Calculated properties

crystal	symmetry	case	functional	magnetic moment [μB per atom]
Mn2CoSi3	Cmmm	+1.5% uniaxial strain along [100]	r2SCAN	0.00
F6Fr3Np	C2/m, monoclinic	-	r2SCAN	0.40
Ag2PdF5	C2/c	-	r2SCAN	0.00
Ac2CrO6Sc	P2_1/c, monoclinic	-	r2SCAN+U	0.00